[r2SCAN] KLuF4 (potassium lutetium fluoride) [I41/amd]: unit cell volume (24 atoms) = 348.7 Å³, volume per atom = 14.53 Å³
[r2SCAN] intermetallic CoAgInBi [Pmn21]: unit cell volume (8 atoms) = 163.9 Å³, volume per atom = 20.49 Å³
[r2SCAN] Al4Au2PtPdSr2 [Amm2]: unit cell volume (20 atoms) = 415.7 Å³
[r²SCAN+rVV10] SnGa4GeTe2 [I-42m]: volume of the conventional unit cell = 444.2 Å³, number of formula units Z = 2
[PBE+D3(BJ)] InB7N8 [Cm]: cell volume V (Z = 2) = 352.6 Å³, volume per atom = 11.02 Å³
[r2SCAN] BaLaZn2Ge2 [P-3m1]: unit cell volume = 151.7 Å³, number of atoms in the cell = 6, volume per atom = 25.28 Å³
[PET-OMat-S (machine-learned potential)] Sc2GeSe [C2/m]: volume of the conventional unit cell = 168.3 Å³, number of formula units Z = 2
[HSEsol] Pb3S2I2 [C2/m]: unit-cell volume (14 atoms) = 478.5 Å³, volume per atom = 34.18 Å³